Within rev-vdW-DF2, SrZnF5 (space group C2/c, no. 15) (remark: doubtful: the average over energy may be far from the value at the Fermi level itself, and can even change the other way) is found to have a N(E) within ~0.4 eV of E_F of 0.695 states/eV per atom.
Hole carriers in RhGa3 (space group P42/mnm, no. 136) was studied in r2SCAN + spin-orbit coupling (remark: The undoped crystal's own electrons and holes change the coefficient by 10 μV/K or more up to 10²¹ per cm³ at 300 K, up to 10²¹ at 600 K and up to 10²¹ at 900 K, and the second set's often at heavier doping and lower temperature too. Those values, of which some even have their sign reversed, hang on the overlap, and on giving electrons and holes the same relaxation time. HSE06 gives these bands no gap), where its S at carrier concentration 1e+18 cm⁻³ and T = 300 K equals 2 uV/K, its S at carrier concentration 1e+19 cm⁻³ and T = 300 K equals 2 uV/K, its S at carrier concentration 1e+20 cm⁻³ and T = 300 K equals 5 uV/K and its S at carrier concentration 1e+21 cm⁻³ and T = 300 K equals 18 uV/K.
TlDyIn2Cl6 (space group R3, no. 146) was studied in DFT-HSE06 (remark: 4f levels left out), where its calculated smallest valence-to-conduction band separation at the same k-point equals 3.88 eV, its calculated energy gap including spin-orbit interaction equals 3.61 eV and its calculated min. direct gap (incl. SOC) equals 3.72 eV.
The 99Ru Mössbauer parameters of FeRu2(CO)6Cl6·3H2O (space group P-1, no. 2) was studied in r2SCAN+rVV10, where its site-averaged isomer shift δ_IS (rel. to Ru metal) equals -0.09 mm/s.